Simulation summary

Crystal; Space group; Case; Method; Remark; Result
(10-2) Bi8 Co1 Pd3 surface; P2/m, monoclinic; NM calculation; r²SCAN+rVV10; -; γ_surf 0.86 J m-2
a-Si0.6Bi0.25Hf0.15O1.88; -; -; r²SCAN with HSE06's shift; a learned potential made the glass; "calculated Tauc gap 4.578 eV; optical constant n at 633 nm 1.779"
(10-11) Co8 Ga1 Zr3 surface; R3m, rhombohedral; -; r²SCAN; -; γ_surf 2.19 J m-2
B1 Pd6 Si1 Sr2; R-3m, rhombohedral; -; r²SCAN; -; "average Sr Bader charge 1.40 e; average Pd Bader charge -0.53 e; average Si Bader charge 0.30 e; average B Bader charge 0.05 e"
(20-1) O5 Sb2 surface; C2/c, monoclinic; outermost layer O (out of 3 O), subsurface a half layer of Sb, O, 2 O (out of 3 O) and O, from the bulk band edges; HSE; The electron affinity lies outside the usual range, so it may be wrong; E_vac − E_CBM 9.15 eV
Co1 Ga1 Nb1; P-62m, hexagonal; -; r²SCAN; -; net spin moment 0.33 μB per atom
Al6N5As; R3; +0.5% biaxial strain in the (0001) plane; r²SCAN; -; volume per atom 12.1 Å^3/atom
a-InSnOx (In:Sn = 70:30); -; -; r²SCAN+rVV10; a learned potential made the glass; "harmonic specific heat at 100 K 0.162 kJ/(kg K); harmonic specific heat at 150 K 0.235 kJ/(kg K); harmonic specific heat at 200 K 0.292 kJ/(kg K); harmonic specific heat at 250 K 0.333 kJ/(kg K); harmonic specific heat at 300 K 0.363 kJ/(kg K); harmonic specific heat at 400 K 0.400 kJ/(kg K)"
Cd1 Mg1 S1 Se1; P3m1, trigonal; at 8 gigapascals; PET-OMat-S (machine-learned potential); -; lowest zone-center optical phonon frequency (negative if imaginary) 35.93 1/cm
Ta2Ru5ZnB2; P4/mbm; -; r²SCAN; -; "Ta-site Vzz 9.36 ×10²¹ V/m²; ηQ(Ta) 0.05; modulus of the tantalum nuclear quadrupole coupling e²Qq/h 717 MHz; highest Ta NQR frequency 154 MHz; Zn-site Vzz 0.38 ×10²¹ V/m²; ηQ(Zn) 0.00"
Cd2 Cu1 In1 S4; Cm, monoclinic; -; HSE; -; calculated energy band gap 1.11 eV
Al1 In1 Sb2; P-4m2, tetragonal; -; GGA-PBEsol; -; calculated energy band gap 0.49 eV
B1 F5 Sn1; Cc, monoclinic; -; r²SCAN+rVV10; -; elastic stiffness constant C46 0.2 GPa
Ta2MoSe6; C2/m; -; r²SCAN+rVV10; -; "elastic stiffness constant C11 55.0 GPa; elastic stiffness constant C12 15.9 GPa; elastic stiffness constant C13 45.3 GPa; elastic stiffness constant C22 138 GPa; elastic stiffness constant C23 17.4 GPa; elastic stiffness constant C33 77.5 GPa"
Ba2 Cu1 Pd1; R3m, rhombohedral; -; MACE-MPA-0 (machine-learned potential); -; lowest zone-center optical phonon frequency (negative if imaginary) 47.39 1/cm
Ir4 P4 Pu3; Immm, orthorhombic; -; r²SCAN; -; calculated band gap with SOC 0.00 eV
O24 Ru4 Sr8 Te1 W1; C2/m, monoclinic; -; r²SCAN; -; formation energy per atom -2.24 eV/atom
Ti2In; Cmcm; -0.75% biaxial strain in the (001) plane; r²SCAN; -; lowest zone-center optical phonon frequency (negative if imaginary) 25.58 1/cm
Cd5 S4 Te1; I-4, tetragonal; -; r²SCAN; -; "lowest zone-center optical phonon frequency (negative if imaginary) 49.60 1/cm; orientation-averaged phonon thermal conductivity at 300 K 5.570 W/(m K); in-plane (⊥ c) lattice thermal conductivity at 300 K 5.877 W/(m K); κL,c(300 K) 4.956 W/(m K); Tr(κL)/3 at 300 K with zero isotopic mass variance 5.682 W/(m K)"
Ga2 In3 Sb5; Cm, monoclinic; neutral O_i, 30 atoms per supercell; r²SCAN; -; maximum host-atom displacement 0.511 Å
C20H13Br2As; P-1, triclinic; -; CAM-B3LYP; -; calculated Eg^dir 6.755 eV
α-GeTe; -; Pt_i, at the chemical potential limit most favorable to the defect; r²SCAN+rVV10 with HSE06 band edges; further charges may be stable; "defect formation energy at the valence band maximum (q = +2) 2.79 eV; defect formation energy at the valence band maximum (q = 0) 2.12 eV"
Fm-3m CsF(100) on R-3m KTbS2(10-14); -; -; r²SCAN+rVV10; -; "work of separation W_sep 0.646 J m-2; shortest nearest-neighbour distance across the interface 2.28 Å; dipole potential step across the interface -3.02 eV"
Fe5 Hf1; F-43m, cubic; under uniaxial strain of +3.6% in the [110] direction; PBEsol+SOC; -; calculated energy band gap 0.00 eV